DFT results

infinite-layer CaCuO2 (+2% strain applied along the [100] axis) was studied in rev-vdW-DF2, where its minimum optical phonon frequency ω_min at the Γ point (imaginary modes negative) equals 92.94 cm^-1.
orthorhombic scandium niobate (ScNbO4) in Cmcm, No. 63 (gap: own, wavelength: 2000, height: 400) was studied in MPB, on r²SCAN, where its minimum center-to-center spacing of two waveguides at a wavelength of 2000 nm equals 2198 nm.
a film of Nb5Se4 (110) on BaSiF6 (10-10) was studied in r²SCAN+rVV10 with HSE06 band edges (remark: this method failed a lab check: a barrier's change between two metals on one substrate), where its Schottky barrier Φn equals 3.07 eV and its Schottky barrier Φp equals 7.25 eV.
Within DFT-HSE06, monoclinic KPb2LaSe4 in P2/m, No. 10 is found to have a calculated band gap of 1.85 eV.
tetragonal Ta3Pd7Au2 in I4/mmm, No. 139 was studied in DFT-r2SCAN, where its imaginary part of the interband dielectric function at 3 eV equals 26 and its imaginary part of the interband dielectric function at 5 eV equals 9.9.
Within PBEsol+DMFT, cubic FeIr2Ge in Fm-3m, No. 225 is found to have a largest lasting magnetic moment of any d shell in the paramagnetic regime of 2.781 Bohr magnetons and a largest unscreened (instantaneous) d-shell local moment of 2.918 Bohr magnetons.
Within DFT-HSE06, monoclinic PmDyO2Se in P21/m, No. 11 (remark: 4f levels left out) is found to have a calculated band gap of 3.55 eV.
Within DFT-PBEsol, AlHfPd2 in P4/mmm is found to have a ρ of 11.11 g/cc, an average nearest-neighbor distance of 2.677 Å, an a-axis length of 2.981 Å, a c of 7.037 Å and an Al-site bond length averaged over the 8 nearest neighbours of 2.602 Å.
Within r²SCAN+U, vanadomalayaite (CaVSiO5) is found to have a calculated Eg (direct) of 0.89 eV.
Within DFT-r2SCAN, Ti2AgIn3 in P4/mmm is found to have a second-order elastic constant C11 of 169 GPa, a second-order elastic constant C12 of 45.3 GPa, a second-order elastic constant C13 of 66.6 GPa, a second-order elastic constant C33 of 112 GPa, a second-order elastic constant C44 of 54.9 GPa and a second-order elastic constant C66 of 37.0 GPa.
Within DFT-r2SCAN, orthorhombic Ti2Ta3Al3 in Pmmm, No. 47 is found to have an unscreened Drude plasma frequency ħω_p of 3.49 eV, an unscreened plasma energy (minimum over polarisation directions) of 3.32 eV, an energy of the lowest plasmon mode of 18.47 eV, a Q_LSP (−ε′/ε″) at 633 nm of 0.12, a solar absorptance of an opaque sample of 40 % and a T_lum (film thickness 10 nm) of 23 %.
tetragonal Cs2OsCl5F in I4mm, No. 107 was studied in r²SCAN+rVV10, where its hole effective mass in the ab plane equals 2.1 m_0.
Within DFT-r2SCAN, tetragonal Ag5Au in P4/mmm, No. 123 is found to have a volume per atom of 17.3 Å3/atom.
B2 RuGa in Pm-3m, No. 221 was studied in DFT-r2SCAN, where its CIE L* equals 63, its colour parameter a* equals -3, its CIE b* equals -16 and its chroma (C*ab) equals 17.
Within DFT-r2SCAN, tetragonal Mg5Ag4Bi in P4/mmm, No. 123 is found to have a net magnetization of 0.00 Bohr magnetons per atom.
hexagonal BaPtZn in P63/mmc, No. 194 was studied in DFT-r2SCAN, where its CIE L* equals 74, its colour parameter a* equals 0.00, its CIE b* equals 7 and its chroma (C*ab) equals 7.
Within DFT-r2SCAN, MgZn3STe3 in Pmm2 is found to have a CBM effective mass of 0.17 m_0.
Sr5Cd4In in P4/mmm was studied in DFT-r2SCAN, where its bulk resistivity times mean free path along the axis where the product is largest equals 21.4 ×10⁻¹⁶ Ω m².
cubic Laves phase PuPt2 was studied in DFT-r2SCAN, where its CIE L* equals 79, its colour parameter a* equals 0.00, its CIE b* equals -1 and its chroma (C*ab) equals 1.
A silicon dopant on a boron site in hexagonal BaGa(BO3)F2 in P63/m, No. 176 was studied in DFT-HSE06 (remark: further charges may be stable), where its (+/-) charge transition level above the VBM equals 6.09 eV and its (+/-) charge transition level below the CBM equals 1.12 eV.
Within HSE06 with spin–orbit coupling, tetragonal Si2BAs in I-42d, No. 122 is found to have an intrinsic S at T = 600 K (DOS scattering model) of -84 μV/K and an intrinsic S at T = 900 K (DOS scattering model) of -106 μV/K.
Within DFT-r2SCAN, Mn4Ir2GaSi in P-4m2 is found to have an electric field gradient Vzz at Ga of -1.40 ×10²¹ V/m², an asymmetry parameter of the electric field gradient at Ga of 0.00, an abs(CQ) for Ga of 5.79 MHz, a highest nuclear quadrupole resonance frequency of gallium of 2.90 MHz and an asymmetry parameter of the electric field gradient at Si of 0.00.
Within DFT-HSE06, monoclinic SbO(PO4) in C2/c, No. 15 is found to have a calculated Eg (direct) of 4.84 eV and a calculated E_gap with SO coupling of 4.84 eV.
tetragonal CeAcPa2O8 in I-4m2, No. 119 was studied in DFT-r2SCAN, where its electron occupation of the 2p subshell per oxygen atom equals 4.6 and its mean energy of the filled oxygen 2p states measured from the valence band edge equals -4.89 eV.